{"compound": "Y3Pd2Al7", "space_group": "R-3m", "method": "PBEsol", "volume of the conventional unit cell (hexagonal axes, Z = 3) [Å³]": 666.4}
{"compound": "hydrogen bromide phase III", "space_group": "Cmc2_1", "method": "rev-vdW-DF2", "cell volume V [Å³]": 175.3, "number of atoms in the cell": 8}
{"compound": "zirconium dibromide (ZrBr2)", "space_group": "Fm-3m", "method": "PBE", "cell volume [Å³]": 303.4, "number of atoms in the cell": 12}
{"compound": "AuScO", "space_group": "P-1", "method": "r2SCAN", "unit-cell volume [Å³]": 1057, "number of formula units Z": 24}
{"compound": "CaLaZn4", "space_group": "F-43m", "method": "PET-OMat-S (machine-learned potential)", "volume of the conventional unit cell [Å³]": 502.0, "number of formula units Z": 4}
{"compound": "Sn2SSe", "space_group": "R-3m", "method": "LDA", "conventional cell volume (hexagonal axes) [Å³]": 292.6, "number of formula units Z": 3, "volume per atom [Å³]": 24.39}
{"compound": "D03 Mn3Ga", "space_group": "Fm-3m", "method": "MACE-MPA-0 (machine-learned potential)", "remark": "not the ground state", "volume of the conventional unit cell (Z = 4) [Å³]": 198.6, "volume per atom [Å³]": 12.42}
{"compound": "NdCuGa3", "space_group": "I4mm", "method": "r2SCAN", "unit cell volume (Z = 2) [Å³]": 183.7}
{"compound": "Y2TlC", "space_group": "P6_3/mmc", "method": "r2SCAN+rVV10", "conventional cell volume (Z = 2) [Å³]": 181.7, "volume per atom [Å³]": 22.71}
{"compound": "NaEuMnH6", "space_group": "F-43m", "method": "r2SCAN", "unit cell volume (36 atoms) [Å³]": 375.1}
{"compound": "C20H18", "space_group": "C2", "method": "r2SCAN+D3(BJ)", "unit cell volume [Å³]": 662.7, "number of formula units Z": 2}
{"compound": "calcium zirconium borate (CaZr(BO3)2)", "space_group": "R-3", "method": "r2SCAN", "conventional cell volume (hexagonal axes, Z = 3) [Å³]": 340.5}
{"compound": "fcc scandium dihydride", "method": "PBEsol", "cell volume V [Å³]": 105.5, "number of atoms in the cell": 12}
{"compound": "Ga8Sn", "space_group": "I4/mmm", "method": "PBEsol", "cell volume V [Å³]": 341.1, "number of atoms in the cell": 18}
{"compound": "Sc4Te5S", "space_group": "P-1", "method": "HSE06", "unit cell volume [Å³]": 281.5, "number of atoms in the cell": 10}
{"compound": "Na4CsH5", "space_group": "R-3m", "method": "PBEsol", "unit cell volume (hexagonal axes) [Å³]": 496.1, "number of formula units Z": 3}
{"compound": "K2PtAs2", "space_group": "Cmcm", "method": "HSE06", "unit cell volume [Å³]": 574.2, "number of atoms in the cell": 20, "volume per atom [Å³]": 28.71}
{"compound": "Pt3Ni2Al3", "space_group": "P4mm", "method": "PBEsol", "unit cell volume [Å³]": 108.7, "number of atoms in the cell": 8, "volume per atom [Å³]": 13.59}
{"compound": "silver bismuth sulfide (AgBiS2)", "space_group": "R-3m", "method": "LDA", "conventional cell volume (hexagonal axes) [Å³]": 247.2, "number of atoms in the cell": 12}
{"compound": "CuPd2Al4", "space_group": "Cmmm", "method": "PET-OMat-S (machine-learned potential)", "cell volume [Å³]": 215.2, "number of formula units Z": 2}
{"compound": "Mn4Nb2O9", "space_group": "P-3c1", "method": "r2SCAN", "unit cell volume (Z = 2) [Å³]": 345.9}
{"compound": "Ni5Zn2As", "space_group": "I4/mmm", "method": "r2SCAN", "unit-cell volume (Z = 2) [Å³]": 182.2, "volume per atom [Å³]": 11.39}
{"compound": "UCuAs2", "space_group": "P4/nmm", "method": "r2SCAN", "conventional cell volume [Å³]": 151.8, "number of atoms in the cell": 8}
{"compound": "Ta2PtAl5", "space_group": "P4/mmm", "method": "r2SCAN", "conventional cell volume (8 atoms) [Å³]": 126.6}